Computed values

Task: estimate the r2SCAN result for Ca2 Ni2 Zn15 (R-3m, no. 166).
Answer: ω<sub>p</sub> 4.08 eV, root-mean-square Fermi velocity 5.71 ×10⁵ m/s, ρ<sub>0λ</sub> product 18.0 ×10⁻¹⁶ Ω m², ω<sub>p</sub>,min 3.78 eV, largest principal value of ω<sub>p</sub> 4.63 eV and resistivity × MFP along the best axis 14.9 ×10⁻¹⁶ Ω m²

Q: What does PBEsol+SOC give for GdInO<sub>3</sub> (gadolinium indate) (P-3m1, no. 164) (SL with (m, n) = (2, 2))?
A: The magnetic moment per atom is 1.39 μB per atom.

Task: estimate the r2SCAN result for ZrCoNiSi2 (I-4m2).
Answer: closest Co–Si contact distance 2.24 Å, closest Ni–Si contact distance 2.24 Å and closest Zr–Si contact distance 2.91 Å

Task: estimate the PET-MAD-S 1.6 (machine-learned potential) result for Bi1 Cs1 F6 K2 (R3, no. 146).
Answer: ΔH<sub>f</sub> -2.86 eV/atom

Q: What does r2SCAN give for RhAs (Pnma)?
A: The ΔH<sub>f</sub> is -0.52 eV/atom.

Q: What does HSE06 give for Pt on Ga's site in β-Ga2O3 (C2/m) (site 4i at 0.34 0 0.19) (remark: further charges may be stable)?
A: The E<sub>ZPL</sub> (hole capture, initial charge 0) is 3.48 eV, the structural relaxation energy after a defect of charge 0 captures a hole is 1.53 eV, the average phonon energy for hole capture in charge state 0 is 58 meV, the lower limit of the Huang-Rhys parameter for hole capture at q = 0 is 26.5, the ΔE<sub>b</sub> (classical, nonradiative hole capture, q = 0) is 0.62 eV and the luminescence band maximum for radiative capture of a hole by the defect with charge 0 is 1.95 eV.

Task: estimate the r2SCAN with HSE06 band edges result for the N self-interstitial in orthorhombic calcium silicon nitride (remark: further charges may be stable).
Answer: (+3/+1) CTL below the CBM 4.29 eV, (+1/0) CTL above the VBM 1.08 eV, (+1/0) CTL below the CBM 3.67 eV, (0/-1) CTL above the VBM 1.96 eV and (0/-1) CTL below the CBM 2.79 eV

Task: estimate the r2SCAN result for Nb1 O6 Sr2 Tl1 (P2<sub>1</sub>/c, no. 14) (calculated at 300 K).
Answer: 50% quantile of the κ<sub>L</sub>-weighted phonon frequency distribution 49 cm⁻¹ and 90% quantile of the κ<sub>L</sub>-weighted phonon frequency distribution 183 cm⁻¹

Q: What does r2SCAN give for Mg2 Pd5 Y1 (I4/mmm, no. 139)?
A: The free-carrier plasma frequency is 4.5 eV, the v<sub>F</sub>,rms is 0.67 ×10⁶ m/s, the ω<sub>log</sub> is 14 meV, the coupling-weighted RMS phonon energy is 18 meV, the electron-phonon coupling constant λ times mean square phonon energy is 45 meV² and the phonon energy at 50% of the integrated e-ph coupling strength λ is 14 meV.

Task: estimate the r2SCAN result for Te 3d core electrons in Fe<sub>2</sub>TeO<sub>6</sub> (iron tellurate) (P4<sub>2</sub>/mnm, no. 136) (reference: NiTe2, in space group 164).
Answer: BE relative to the VBM 575.22 eV, binding energy shift ΔE<sub>B</sub> 2.60 eV, initial-state shift 1.17 eV and relaxation contribution to the binding energy shift 1.43 eV

Task: estimate the HSE06 result for an Al atom occupying a Si lattice site in Hf1 Na2 O7 Si2 (P-1, no. 2) (2i Wyckoff site with reduced coordinates (0.27, 0.85, 0.85)).
Answer: (0/-1) CTL above the VBM 0.99 eV and (0/-1) CTL below the CBM 5.49 eV

Q: What does r2SCAN+rVV10 give for S2 Se2 Sn3 (C2/m, no. 12) (calculated at 600 K)?
A: The frequency below which phonons contribute 50% of κ<sub>L</sub> in 100 nm grains is 41 cm⁻¹ and the frequency below which phonons contribute 90% of κ<sub>L</sub> in 100 nm grains is 143 cm⁻¹.

Q: What does MACE-MPA-0 (machine-learned potential) give for Ti10Mn8FeCo (I4/mmm)?
A: The ΔH<sub>f</sub> is -0.33 eV/atom.

Task: estimate the HSE06 result for a pair made of a Ti atom occupying an In lattice site and a vacant O site in bixbyite indium oxide.
Answer: metastable (+2/+1) CTL above the VBM 2.28 eV and metastable (+2/+1) CTL below the CBM 0.32 eV

Q: What does PBEsol give for the (010) surface of Co3NiCu3 (Imm2) (7.0 Å film)?
A: The mean distance to the closest neighbouring atom is 2.407 Å, the geometric slab thickness excluding atomic radii is 5.293 Å and the min. internuclear distance is 2.318 Å.

Q: What does r2SCAN give for Al1 As4 B1 Ga1 In1 (Pm, no. 6) (constrained to the InGaBAlP<sub>4</sub> lattice)?
A: The calculated bandgap energy is 0.36 eV.